Computed values

With r2SCAN+rVV10, we obtain for rhombohedral Ta4C3 in R3m a volume of the conventional unit cell (hexagonal axes, 21 atoms) of 256.6 Å³.
With DFT-r2SCAN, we obtain for ScAlIn in F-43m a conventional cell volume of 274.2 Å³ and a number of atoms in the cell of 12.
With r2SCAN+rVV10, we obtain for orthorhombic BaCoN in Cmcm a volume of the unit cell (Z = 4) of 249.0 Å³.
With DFT-r2SCAN, we obtain for orthorhombic La2NpS5 in Pnma a volume of the unit cell (Z = 4) of 753.9 Å³.
With DFT-PBEsol, we obtain for MnFe2Pd4Pt5 in Pmm2 a volume of the conventional unit cell of 171.1 Å³, a number of atoms in the cell of 12 and a volume per atom of 14.26 Å³.
Calculations on trigonal HfZrMoS6 in P-31m with r2SCAN+D3(BJ) yield a unit cell volume of 373.2 Å³, a number of formula units Z of 2 and a volume per atom of 20.73 Å³.
Calculations on orthorhombic Pd4Au in Immm with EAM (force field) yield a volume of the unit cell of 151.7 Å³ and a number of atoms in the cell of 10.
With DFT-r2SCAN, we obtain for monoclinic LaSc2Ge3 in P21 a unit cell volume (Z = 6) of 792.4 Å³.
With MACE-MPA-0 (machine-learned potential), we obtain for Sn2Pb3Si3 in Amm2 a unit cell volume (Z = 2) of 502.4 Å³.
Calculations on In6P3Sb2As in P31m with DFT-PBEsol yield a unit cell volume (12 atoms) of 344.8 Å³.
Calculations on trigonal In3AsSb2 in P3m1 with DFT-PBEsol yield a volume of the unit cell (Z = 1) of 194.9 Å³.
With SevenNet-0 (machine-learned potential), we obtain for rhombohedral InAlS2 in R-3m a unit cell volume (hexagonal axes) of 249.0 Å³, a number of formula units Z of 3 and a volume per atom of 20.75 Å³.
With DFT-PBEsol, we obtain for hexagonal MgS (magnesium sulfide) in P63mc a cell volume V of 360.8 Å³ and a number of formula units Z of 8.
With r2SCAN+U, we obtain for rhombohedral Ni3Fe2Sb(PO4)6 in R3 a volume of the unit cell (hexagonal axes, 108 atoms) of 1287 Å³.
With PET-OMat-S (machine-learned potential), we obtain for cubic ordered Sr0.25Ca0.75Cl2 in Pm-3m a unit cell volume (12 atoms) of 317.7 Å³.
Calculations on NiScAlS4 in P2/c with r2SCAN+rVV10 yield a unit-cell volume (14 atoms) of 247.4 Å³ and a volume per atom of 17.67 Å³.